Computed values

La2Ag5Zn3 [Ibam]; r2SCAN; unit-cell volume (Z = 4) 836.0 Å³